Simulation summary

Bi4Te3Se3 [Cm] by r²SCAN+SOC (remark: The undoped crystal's own electrons and holes change the coefficient by 10 μV/K or more up to 10¹⁸ per cm³ at 300 K, up to 10¹⁹ at 600 K and up to 10²⁰ at 900 K, and the second set's often at heavier doping and lower temperature too. Those values, of which some even have their sign reversed, hang on the gap, and on giving electrons and holes the same relaxation time. r2SCAN usually makes a gap too narrow. HSE06 gives these bands a gap of 0.21 eV) -> 300 K conductivity-to-relaxation-time ratio (undoped) 0.065 ×10¹⁸ per Ω m s, 600 K conductivity-to-relaxation-time ratio (undoped) 1.1 ×10¹⁸ per Ω m s, 900 K conductivity-to-relaxation-time ratio (undoped) 3.3 ×10¹⁸ per Ω m s
PdSi3P2 [P1, No. 1] by r²SCAN+SOC (remark: The undoped crystal's own electrons and holes change the coefficient by 10 μV/K or more up to 10¹⁸ per cm³ at 300 K, up to 10¹⁹ at 600 K and up to 10²⁰ at 900 K, and the second set's often at heavier doping and lower temperature too. Those values, of which some even have their sign reversed, hang on the gap, and on giving electrons and holes the same relaxation time. r2SCAN usually makes a gap too narrow. HSE06 gives these bands a gap of 0.35 eV) -> intrinsic conductivity per unit relaxation time (σ/τ) along the best-conducting principal axis at T = 300 K 0.29 ×10¹⁸ per Ω m s, intrinsic conductivity per unit relaxation time (σ/τ) along the best-conducting principal axis at T = 600 K 2.4 ×10¹⁸ per Ω m s, intrinsic conductivity per unit relaxation time (σ/τ) along the best-conducting principal axis at T = 900 K 6.6 ×10¹⁸ per Ω m s, electrical conductivity divided by relaxation time (undoped, second-best conducting axis, 300 K) 0.25 ×10¹⁸ per Ω m s, electrical conductivity divided by relaxation time (undoped, second-best conducting axis, 600 K) 2.0 ×10¹⁸ per Ω m s, electrical conductivity divided by relaxation time (undoped, second-best conducting axis, 900 K) 4.9 ×10¹⁸ per Ω m s
BiInSe2 [C2/m, No. 12] by r²SCAN+SOC (remark: The undoped crystal's own electrons and holes change the coefficient by 10 μV/K or more up to 10²⁰ per cm³ at 300 K, up to 10²⁰ at 600 K and up to 10²⁰ at 900 K, and the second set's often at heavier doping and lower temperature too. Those values hang on the overlap, and on giving electrons and holes the same relaxation time. r2SCAN can close a real gap. HSE06 gives these bands no gap) -> intrinsic conductivity per unit relaxation time (σ/τ) along the best-conducting principal axis at T = 300 K 33 ×10¹⁸ per Ω m s, intrinsic conductivity per unit relaxation time (σ/τ) along the best-conducting principal axis at T = 600 K 34 ×10¹⁸ per Ω m s, intrinsic conductivity per unit relaxation time (σ/τ) along the best-conducting principal axis at T = 900 K 37 ×10¹⁸ per Ω m s, electrical conductivity divided by relaxation time (undoped, second-best conducting axis, 300 K) 25 ×10¹⁸ per Ω m s, electrical conductivity divided by relaxation time (undoped, second-best conducting axis, 600 K) 27 ×10¹⁸ per Ω m s, electrical conductivity divided by relaxation time (undoped, second-best conducting axis, 900 K) 29 ×10¹⁸ per Ω m s
MgBeSn2P4 [I-4, No. 82] by r²SCAN+SOC -> undoped conductivity σ along lattice vector a divided by scattering time τ at 900 K 0.0017 ×10¹⁸ per Ω m s, intrinsic σ/τ along c at 900 K 0.00095 ×10¹⁸ per Ω m s
Sc2Te3 [C2/m] by r²SCAN+SOC (remark: The undoped crystal's own electrons and holes change the coefficient by 10 μV/K or more up to 10¹⁹ per cm³ at 300 K, up to 10²⁰ at 600 K and up to 10²⁰ at 900 K, and the second set's often at heavier doping and lower temperature too. Those values, of which some even have their sign reversed, hang on the overlap, and on giving electrons and holes the same relaxation time. r2SCAN can close a real gap. HSE06 gives these bands a gap of 0.22 eV) -> intrinsic conductivity per unit relaxation time (σ/τ) along the best-conducting principal axis at T = 300 K 3.3 ×10¹⁸ per Ω m s, intrinsic conductivity per unit relaxation time (σ/τ) along the best-conducting principal axis at T = 600 K 6.6 ×10¹⁸ per Ω m s, intrinsic conductivity per unit relaxation time (σ/τ) along the best-conducting principal axis at T = 900 K 11 ×10¹⁸ per Ω m s, electrical conductivity divided by relaxation time (undoped, second-best conducting axis, 300 K) 3.2 ×10¹⁸ per Ω m s, electrical conductivity divided by relaxation time (undoped, second-best conducting axis, 600 K) 6.5 ×10¹⁸ per Ω m s, electrical conductivity divided by relaxation time (undoped, second-best conducting axis, 900 K) 10 ×10¹⁸ per Ω m s
CaCdSn [P-62m] by HSE06+SOC -> 300 K conductivity-to-relaxation-time ratio (undoped) 28 ×10¹⁸ per Ω m s, 600 K conductivity-to-relaxation-time ratio (undoped) 30 ×10¹⁸ per Ω m s, 900 K conductivity-to-relaxation-time ratio (undoped) 36 ×10¹⁸ per Ω m s
DyRh3C [Pm-3m, No. 221] by r²SCAN+SOC (remark: The undoped crystal's own electrons and holes change the coefficient by 10 μV/K or more up to 10²⁰ per cm³ at 300 K, up to 10²⁰ at 600 K and up to 10²¹ at 900 K, and the second set's often at heavier doping and lower temperature too. Those values, of which some even have their sign reversed, hang on the overlap, and on giving electrons and holes the same relaxation time. r2SCAN can close a real gap. In the DFT code and without spin-orbit coupling, HSE06 gives these bands no gap) -> 300 K conductivity-to-relaxation-time ratio (undoped) 85 ×10¹⁸ per Ω m s, 600 K conductivity-to-relaxation-time ratio (undoped) 87 ×10¹⁸ per Ω m s, 900 K conductivity-to-relaxation-time ratio (undoped) 92 ×10¹⁸ per Ω m s
Yb4As2O [I4/mmm, No. 139] by r²SCAN+SOC (remark: The undoped crystal's own electrons and holes change the coefficient by 10 μV/K or more up to 10²¹ per cm³ at 300 K, up to 10²¹ at 600 K and up to 10²¹ at 900 K, and the second set's often at heavier doping and lower temperature too. Those values, of which some even have their sign reversed, hang on the overlap, and on giving electrons and holes the same relaxation time. r2SCAN can close a real gap; The holes are so heavy that they may hop rather than move in bands, which the calculation assumes) -> undoped conductivity σ along lattice vector a divided by scattering time τ at 300 K 18 ×10¹⁸ per Ω m s, undoped conductivity σ along lattice vector a divided by scattering time τ at 600 K 50 ×10¹⁸ per Ω m s, undoped conductivity σ along lattice vector a divided by scattering time τ at 900 K 87 ×10¹⁸ per Ω m s, intrinsic σ/τ along c at 300 K 7.3 ×10¹⁸ per Ω m s, intrinsic σ/τ along c at 600 K 17 ×10¹⁸ per Ω m s, intrinsic σ/τ along c at 900 K 28 ×10¹⁸ per Ω m s
Ti2Pt2InBi [I-42d, No. 122] by r²SCAN+SOC (remark: The undoped crystal's own electrons and holes change the coefficient by 10 μV/K or more up to 10¹⁸ per cm³ at 600 K and up to 10¹⁹ at 900 K, and the second set's often at heavier doping and lower temperature too. Those values hang on the gap, and on giving electrons and holes the same relaxation time) -> 600 K conductivity-to-relaxation-time ratio (undoped) 0.0065 ×10¹⁸ per Ω m s, 900 K conductivity-to-relaxation-time ratio (undoped) 0.14 ×10¹⁸ per Ω m s
Ag6SiO4(SeO4) [I41/amd] by r²SCAN+SOC (remark: The undoped crystal's own electrons and holes change the coefficient by 10 μV/K or more up to 10²⁰ per cm³ at 300 K, up to 10²⁰ at 600 K and up to 10²¹ at 900 K, and the second set's often at heavier doping and lower temperature too. Those values, of which some even have their sign reversed, hang on the gap, and on giving electrons and holes the same relaxation time. r2SCAN can close a real gap. HSE06 gives these bands a gap of 0.81 eV) -> 300 K conductivity-to-relaxation-time ratio (undoped) 1.0 ×10¹⁸ per Ω m s, 600 K conductivity-to-relaxation-time ratio (undoped) 2.8 ×10¹⁸ per Ω m s, 900 K conductivity-to-relaxation-time ratio (undoped) 5.1 ×10¹⁸ per Ω m s
ordered In0.75Al0.25Sb [I-42m, No. 121] by HSE06+SOC -> 600 K conductivity-to-relaxation-time ratio (undoped) 0.0049 ×10¹⁸ per Ω m s, 900 K conductivity-to-relaxation-time ratio (undoped) 0.070 ×10¹⁸ per Ω m s
ordered Ga0.5Al0.5O [R-3m, No. 166] by r²SCAN+SOC (remark: The undoped crystal's own electrons and holes change the coefficient by 10 μV/K or more up to 10¹⁹ per cm³ at 300 K, up to 10²⁰ at 600 K and up to 10²⁰ at 900 K, and the second set's often at heavier doping and lower temperature too. Those values hang on the overlap, and on giving electrons and holes the same relaxation time. r2SCAN can close a real gap. HSE06 gives these bands a gap of 0.08 eV) -> undoped conductivity σ along lattice vector a divided by scattering time τ at 300 K 16 ×10¹⁸ per Ω m s, undoped conductivity σ along lattice vector a divided by scattering time τ at 600 K 29 ×10¹⁸ per Ω m s, undoped conductivity σ along lattice vector a divided by scattering time τ at 900 K 41 ×10¹⁸ per Ω m s, intrinsic σ/τ along c at 300 K 1.2 ×10¹⁸ per Ω m s, intrinsic σ/τ along c at 600 K 1.9 ×10¹⁸ per Ω m s, intrinsic σ/τ along c at 900 K 2.6 ×10¹⁸ per Ω m s